Q: What does vdW-DF2 give for InBi (R-3m)?
A: The unit cell volume (hexagonal axes, Z = 3) is 220.9 Å³.

Task: estimate the DFT (PBEsol) result for Ag4ZrTe4 (I-42m).
Answer: unit cell volume (Z = 2) 520.5 Å³

Q: What does DFT (PBEsol) give for ScIn$_6$GaO$_{12}$ (#146)?
A: The unit cell volume (hexagonal axes) is 734.2 Å³ and the number of atoms in the cell is 60.

Task: estimate the PBE+D3(BJ) result for NbMoN$_2$Cl$_2$ (#187).
Answer: unit cell volume (6 atoms) 87.45 Å³

Task: estimate the DFT (PBEsol) result for MoW2O9 (Cmmm).
Answer: unit cell volume 358.5 Å³ and number of formula units Z 2

Q: What does r2SCAN meta-GGA give for NbNiSi (#129)?
A: The unit cell volume (Z = 2) is 80.80 Å³.

Task: estimate the HSE06+D3 result for Tl$_6$Se$_2$S (#12).
Answer: unit cell volume 520.9 Å³ and number of atoms in the cell 18

Q: What does r2SCAN+U+rVV10 give for AlCrCl$_6$ (#5)?
A: The unit cell volume (Z = 2) is 355.0 Å³.

Q: What does DFT (PBEsol) give for Y$_3$TiB$_8$ (#191)?
A: The unit cell volume is 131.6 Å³ and the number of atoms in the cell is 12.

Q: What does rev-vdW-DF2 give for ZrTiSnS$_6$ (#156)?
A: The unit cell volume (9 atoms) is 193.1 Å³.

Q: What does r2SCAN meta-GGA give for YSc$_5$Al$_4$ (#123)?
A: The unit cell volume (Z = 1) is 211.6 Å³ and the volume per atom is 21.16 Å³.

Q: What does HSE06 hybrid DFT give for W$_3$NbSi$_2$C$_6$ (#156)?
A: The unit cell volume (Z = 1) is 144.5 Å³.